Computed values

Ir2Al8Si (C2/m) by DFT-r2SCAN => unscreened Drude plasma frequency ħω_p 4.27 eV, smallest principal Drude plasma energy ħω_p 3.89 eV, lowest bulk plasmon energy 18.86 eV, fraction of incident sunlight absorbed by an opaque specimen 45 %, daylight transmission at 10 nm thickness 15 %, spectral width of the indefinite-permittivity range 0.00 eV
Al1 Ba2 In3 Zn4 (P-4m2, No. 115) by DFT-r2SCAN => unscreened Drude plasma frequency ħω_p 5.19 eV, smallest principal Drude plasma energy ħω_p 4.59 eV, lowest bulk plasmon energy 10.65 eV, localized surface plasmon resonance quality factor −ε1/ε2 at 633 nm 0.14, fraction of incident sunlight absorbed by an opaque specimen 39 %, daylight transmission at 10 nm thickness 25 %
Ni2 Sn1 Ti1 (P63/mmc, No. 194) by DFT-r2SCAN => unscreened Drude plasma frequency ħω_p 3.00 eV, smallest principal Drude plasma energy ħω_p 2.24 eV, lowest bulk plasmon energy 14.98 eV, fraction of incident sunlight absorbed by an opaque specimen 46 %, daylight transmission at 10 nm thickness 17 %, spectral width of the indefinite-permittivity range 0.00 eV
Ir2SnSb (Pmc21) by DFT-r2SCAN => unscreened Drude plasma frequency ħω_p 3.70 eV, smallest principal Drude plasma energy ħω_p 2.96 eV, lowest bulk plasmon energy 19.45 eV, fraction of incident sunlight absorbed by an opaque specimen 47 %, daylight transmission at 10 nm thickness 26 %, spectral width of the indefinite-permittivity range 0.00 eV
Au1 Sr2 Zn2 (C2/m, No. 12) by DFT-r2SCAN => unscreened Drude plasma frequency ħω_p 3.30 eV, smallest principal Drude plasma energy ħω_p 2.45 eV, lowest bulk plasmon energy 8.99 eV, localized surface plasmon resonance quality factor −ε1/ε2 at 633 nm 1.2, fraction of incident sunlight absorbed by an opaque specimen 30 %, daylight transmission at 10 nm thickness 45 %
YNiRu2C (P4/mmm) by DFT-r2SCAN => unscreened Drude plasma frequency ħω_p 3.46 eV, smallest principal Drude plasma energy ħω_p 2.41 eV, lowest bulk plasmon energy 12.94 eV, fraction of incident sunlight absorbed by an opaque specimen 48 %, daylight transmission at 10 nm thickness 23 %, spectral width of the indefinite-permittivity range 0.00 eV
Ba1 F1 Sn1 Te2 (P4/nmm, No. 129) by r2SCAN+rVV10 => unscreened Drude plasma frequency ħω_p 2.39 eV, smallest principal Drude plasma energy ħω_p 0.11 eV, lowest bulk plasmon energy 12.96 eV, interband transition threshold 0.34 eV, fraction of incident sunlight absorbed by an opaque specimen 58 %, daylight transmission at 10 nm thickness 31 %
Co2 Si7 Y3 (Amm2, No. 38) by DFT-r2SCAN => unscreened Drude plasma frequency ħω_p 3.65 eV, smallest principal Drude plasma energy ħω_p 2.09 eV, lowest bulk plasmon energy 17.11 eV, fraction of incident sunlight absorbed by an opaque specimen 44 %, daylight transmission at 10 nm thickness 18 %, spectral width of the indefinite-permittivity range 0.00 eV
Nb1 Zn1 Zr6 (Fmmm, No. 69) by DFT-r2SCAN => unscreened Drude plasma frequency ħω_p 3.71 eV, smallest principal Drude plasma energy ħω_p 3.05 eV, lowest bulk plasmon energy 16.81 eV, localized surface plasmon resonance quality factor −ε1/ε2 at 633 nm 0.33, fraction of incident sunlight absorbed by an opaque specimen 34 %, daylight transmission at 10 nm thickness 20 %
As1 C2 Hf4 P1 (P-6m2, No. 187) by DFT-r2SCAN => unscreened Drude plasma frequency ħω_p 4.41 eV, smallest principal Drude plasma energy ħω_p 1.77 eV, lowest bulk plasmon energy 20.23 eV, fraction of incident sunlight absorbed by an opaque specimen 52 %, daylight transmission at 10 nm thickness 33 %, spectral width of the indefinite-permittivity range 0.41 eV
Au4HgP10 (R3m) by DFT-r2SCAN => unscreened Drude plasma frequency ħω_p 2.86 eV, smallest principal Drude plasma energy ħω_p 2.79 eV, lowest bulk plasmon energy 16.43 eV, fraction of incident sunlight absorbed by an opaque specimen 61 %, daylight transmission at 10 nm thickness 42 %, spectral width of the indefinite-permittivity range 0.00 eV
La6AgIn (I4/mmm) by DFT-r2SCAN => unscreened Drude plasma frequency ħω_p 2.85 eV, smallest principal Drude plasma energy ħω_p 2.71 eV, lowest bulk plasmon energy 9.70 eV, localized surface plasmon resonance quality factor −ε1/ε2 at 633 nm 0.51, fraction of incident sunlight absorbed by an opaque specimen 32 %, daylight transmission at 10 nm thickness 21 %
Rh4 Sb1 Si3 (Pm, No. 6) by DFT-r2SCAN => unscreened Drude plasma frequency ħω_p 3.44 eV, smallest principal Drude plasma energy ħω_p 1.67 eV, lowest bulk plasmon energy 20.01 eV, fraction of incident sunlight absorbed by an opaque specimen 53 %, daylight transmission at 10 nm thickness 21 %, spectral width of the indefinite-permittivity range 0.46 eV
In1 N3 Ti4 (P63/mmc, No. 194) by DFT-r2SCAN => unscreened Drude plasma frequency ħω_p 1.70 eV, smallest principal Drude plasma energy ħω_p 1.61 eV, lowest bulk plasmon energy 13.08 eV, localized surface plasmon resonance quality factor −ε1/ε2 at 633 nm 0.32, fraction of incident sunlight absorbed by an opaque specimen 39 %, daylight transmission at 10 nm thickness 24 %
Al2 Cu4 La1 (I4/mmm, No. 139) by DFT-r2SCAN => unscreened Drude plasma frequency ħω_p 4.78 eV, smallest principal Drude plasma energy ħω_p 4.53 eV, lowest bulk plasmon energy 13.77 eV, localized surface plasmon resonance quality factor −ε1/ε2 at 633 nm 0.02, fraction of incident sunlight absorbed by an opaque specimen 39 %, daylight transmission at 10 nm thickness 19 %
In3SnTe4 (I4/mmm) by r2SCAN+rVV10 => unscreened Drude plasma frequency ħω_p 4.78 eV, smallest principal Drude plasma energy ħω_p 4.57 eV, lowest bulk plasmon energy 14.18 eV, fraction of incident sunlight absorbed by an opaque specimen 42 %, daylight transmission at 10 nm thickness 17 %, spectral width of the indefinite-permittivity range 0.00 eV